Simulation summary

With r2SCAN, we obtain for Ta4ZnB (P4/mcc) an energy above the convex hull of 10 meV atom⁻¹, an energy of cohesion of 6.93 eV/atom, a DOS at the Fermi level of 0.49 per eV per atom, a γ_band of 6.96 mJ/(mol K²), a mass density of 14.72 g/cm3 and an E_form (SOC) of -0.355 eV/atom.
Calculations on YbPdGa2 (Cmcm) with r2SCAN yield an isochoric molar heat capacity at 50 K of 43.6 J/(mol K), an isochoric molar heat capacity at 100 K of 76.8 J/(mol K), an isochoric molar heat capacity at 200 K of 92.8 J/(mol K), an isochoric molar heat capacity at 298 K of 96.4 J/(mol K), an isochoric molar heat capacity at 600 K of 98.8 J/(mol K) and an isochoric molar heat capacity at 1000 K of 99.6 J/(mol K).
Calculations on Cu3Ti4O12 (Im-3) with r2SCAN yield an energy above the convex hull of 62 meV atom⁻¹, an energy of cohesion of 5.68 eV/atom, a DOS at the Fermi level of 0.24 per eV per atom, a γ_band of 11.0 mJ/(mol K²) and a mass density of 4.88 g/cm3.
With PBEsol+DMFT, we obtain for RhNi2Zn3 (P4/mmm, #123) a Sommerfeld coefficient γ of 5.574 mJ/(mol K²).
With r2SCAN, we obtain for Sc6CuIn2 (P-62m) an energy above the convex hull of 20 meV atom⁻¹, an energy of cohesion of 4.02 eV/atom, a DOS at the Fermi level of 0.59 per eV per atom, a γ_band of 12.60 mJ/(mol K²) and a mass density of 4.62 g/cm3.
With r2SCAN, we obtain for Zr4AlC3 (P6_3/mmc, #194) an energy above the convex hull of 16 meV atom⁻¹, an energy of cohesion of 7.04 eV/atom, a DOS at the Fermi level of 0.18 per eV per atom, a γ_band of 3.44 mJ/(mol K²) and a mass density of 5.81 g/cm3.
Calculations on CoMn3N4 (I-42m, #121) with r2SCAN yield an energy above the convex hull of 93 meV atom⁻¹, an energy of cohesion of 4.55 eV/atom, a DOS at the Fermi level of 0.43 per eV per atom, a γ_band of 8.08 mJ/(mol K²) and a mass density of 5.33 g/cm3.
Calculations on Fe3Ni4 (Immm, #71) with r2SCAN yield an isochoric molar heat capacity at 50 K of 26.6 J/(mol K), an isochoric molar heat capacity at 100 K of 91.0 J/(mol K), an isochoric molar heat capacity at 200 K of 145.6 J/(mol K), an isochoric molar heat capacity at 298 K of 160.3 J/(mol K), an isochoric molar heat capacity at 600 K of 170.8 J/(mol K) and an isochoric molar heat capacity at 1000 K of 173.6 J/(mol K).